{"compound": "rhombohedral Rb₃WO₃F₃", "space_group": "R3", "system": "H_O center, 1 in every 9 substituted", "method": "r2SCAN", "net magnetic moment of the simulation cell (spin only) [μB]": 1}
{"compound": "monoclinic Cs₂Sb₄S₇", "space_group": "P2₁/c", "method": "r²SCAN+rVV10", "E above hull [meV per atom]": 0.0, "atomization energy per atom [eV per atom]": 3.32, "theoretical density [g cm⁻³]": 4.14, "SOC-corrected formation energy [eV per atom]": -0.681}
{"compound": "trigonal YAcCu₂Ge₂", "space_group": "P3̄m1", "method": "r2SCAN", "principal EFG component Vzz at the Y site [×10²¹ V/m²]": -0.07, "EFG asymmetry (Y)": 0.00, "principal EFG component Vzz at the Ac site [×10²¹ V/m²]": -13.5, "EFG asymmetry (Ac)": 0.00, "principal EFG component Vzz at the Cu site [×10²¹ V/m²]": 7.49, "EFG asymmetry (Cu)": 0.00}
{"compound": "cubic Ag₃Mn₄ZrO₁₂", "space_group": "Im3̄", "method": "r²SCAN+U", "ħω_p [eV]": 2.51, "vF,rms [×10⁵ m/s]": 3.63, "λ × ρ0 [×10⁻¹⁶ Ω m²]": 29.8, "spin polarisation of the current [%]": 100}
{"compound": "triclinic Zn₂FeWO₆", "space_group": "P1", "method": "r²SCAN+U", "E above hull [meV per atom]": 64, "theoretical density [g cm⁻³]": 7.11}
{"compound": "cubic BaPt₄Cd", "space_group": "F4̄3m", "system": "(001) plane strained biaxially by +1%", "method": "PBEsol", "remark": "without LO-TO splitting", "highest phonon wavenumber at q = 0 (without LO–TO splitting) [cm-1]": 202}
{"compound": "ScIrSn", "space_group": "P-62m", "method": "r2SCAN", "lightness (L*)": 74, "redness (a*)": -1, "CIELAB b*": -1, "C*ab": 1}
{"compound": "substitutional As on Ge or Si sites at the Si₀.₅Ge₀.₅/Si(001) interface", "system": "incorporated dose: 0.84x10^14 at/cm2", "method": "r2SCAN", "remark": "the alloy is an ordered stand-in", "segregation energy from bulk Si [eV]": 0.01, "ΔE_seg (Si₀.₅Ge₀.₅ bulk → interface) [eV]": -0.06}
{"compound": "MoₓW₁₋ₓSe₂ (x = 0.5)/MoTe₂ heterobilayer", "method": "HSE06 with r²SCAN's spin-orbit shift", "calculated band gap of MoTe₂ [eV]": 1.37, "calculated band gap of Mo₀.₅W₀.₅Se₂ [eV]": 1.76}
{"compound": "single-layer SnS/Ca₂N interface", "method": "r²SCAN+rVV10", "remark": "the sheet didn't stay whole", "work of separation without relaxation [J m-2]": 2.262, "interlayer distance [Å]": 2.718, "contact work function [eV]": 3.595, "change in vacuum level upon adsorption of the 2D material [eV]": 0.420}
{"compound": "CoInTiS3", "space_group": "P21/m", "system": "(10-1) surface, ending in In over S, from the bulk band edges", "method": "HSE06", "surface ionization energy [eV]": 4.88}
{"compound": "monoclinic NbSe₂Br₂", "space_group": "C2/m", "system": "holes", "method": "r²SCAN + SOC", "remark": "The undoped crystal's own electrons and holes change the coefficient by 10 μV/K or more up to 10¹⁹ per cm³ at 900 K, and the second set's often at heavier doping and lower temperature too. Those values, of which some even have their sign reversed, hang on the gap, and on giving electrons and holes the same relaxation time. r2SCAN usually makes a gap too narrow. HSE06 gives these bands a gap of 1.73 eV", "Seebeck coefficient at room temperature and a carrier concentration of 1e+18 cm⁻³ [μV/K]": 638, "Seebeck coefficient at room temperature and a carrier concentration of 1e+19 cm⁻³ [μV/K]": 440, "Seebeck coefficient at room temperature and a carrier concentration of 1e+20 cm⁻³ [μV/K]": 246, "Seebeck coefficient at room temperature and a carrier concentration of 1e+21 cm⁻³ [μV/K]": 89}